r²SCAN+D3(BJ) gives HfH2SeS (C2/m) a conventional cell volume of 399.2 Å³ and a number of formula units Z of 4.
WC predicts that ordered InSb0.5As0.5 (P-4m2) has a conventional cell volume of 255.1 Å³ and a number of atoms in the cell of 8.
HSE06+D3 predicts that Te4AsP3I4 (P3m1) has a conventional cell volume of 358.7 Å³ and a number of atoms in the cell of 12.
r²SCAN+U predicts that MoO(OH) (I4/m) has a conventional cell volume of 381.4 Å³ and a number of atoms in the cell of 32.
GGA-PBEsol predicts that SnSi2O6 (C222) has a conventional cell volume of 291.7 Å³ and a number of formula units Z of 2.
r²SCAN gives KCrSeTe (R3m) a conventional cell volume (hexagonal axes) of 318.1 Å³, a number of formula units Z of 3 and a volume per atom of 26.51 Å³.
MACE-MPA-0 (machine-learned potential) gives MgSc2GeO6 (R3) a conventional cell volume (hexagonal axes, 30 atoms) of 328.4 Å³.
GGA-PBEsol gives La5PSe4 (I4/mmm) a conventional cell volume (Z = 2) of 542.6 Å³.
PET-OMat-S (machine-learned potential) predicts that TiVSi4 (Amm2) has a conventional cell volume (Z = 2) of 164.8 Å³.
PET-OMAD-S (machine-learned potential) gives cubic SbNa3 a conventional cell volume of 413.7 Å³, a number of atoms in the cell of 16 and a volume per atom of 25.86 Å³.
r²SCAN predicts that Li2Eu2SbAs (P2_1/m) has a conventional cell volume of 287.2 Å³ and a number of formula units Z of 2.
GGA-PBEsol gives Ba2SrAs2 (P-3m1) a conventional cell volume of 176.0 Å³ and a number of atoms in the cell of 5.
r²SCAN gives Nd2Tb4O8(O2) (C2/m) a conventional cell volume (32 atoms) of 451.5 Å³.
LDA gives ScHfCo2In (Cmmm) a conventional cell volume of 312.3 Å³, a number of atoms in the cell of 20 and a volume per atom of 15.61 Å³.
BEEF-vdW gives cubic CsCdCl3 (Pm-3m) a conventional cell volume (Z = 1) of 156.0 Å³.
r²SCAN gives GdNi (Pm-3m) a conventional cell volume (Z = 1) of 38.94 Å³.
r²SCAN predicts that Sr2Ga2Sn3 (Cmcm) has a conventional cell volume (28 atoms) of 800.2 Å³.
GGA-PBE predicts that BC8 silicon has a conventional cell volume (16 atoms) of 295.1 Å³ and a volume per atom of 18.44 Å³.
r²SCAN gives Ta3Co3C (Fd-3m) a conventional cell volume (Z = 16) of 1449 Å³ and a volume per atom of 12.94 Å³.
LDA gives ordered GaSb0.25P0.75 (P6_3mc) a conventional cell volume (16 atoms) of 348.1 Å³ and a volume per atom of 21.75 Å³.
r²SCAN predicts that Na2LiMgB6C6 (R3) has a conventional cell volume (hexagonal axes) of 460.3 Å³ and a number of formula units Z of 3.
r²SCAN+rVV10 predicts that KNaS (Pnma) has a conventional cell volume (Z = 4) of 293.8 Å³ and a volume per atom of 24.48 Å³.
PET-OMat-S (machine-learned potential) predicts that SbAlPAs (Pmm2) has a conventional cell volume (4 atoms) of 90.73 Å³.
GGA-PBEsol gives NbNi2Zn (P4/mmm) a conventional cell volume (4 atoms) of 50.59 Å³.